Simulation summary

## La8AsP3Se4 (C2)
AM05 results
remark: doubtful: it includes the strain energy of another functional's geometry
mixing enthalpy with respect to C2/c La2AsSe and C2/c La2PSe: 0.620 meV atom⁻¹